DFT results

C28H18N4O8Zn2 (P-1) was studied in r²SCAN+rVV10, where its electron density of states mass equals 5.5 m_e, its effective density of conduction states at 300 K equals 3.2e+20 per cm³, its distance to the next conduction band equals 0.34 eV, its hole mass equals 13 m_e, its hole density of states mass equals 10 m_e and its effective density of valence states at 300 K equals 8.2e+20 per cm³.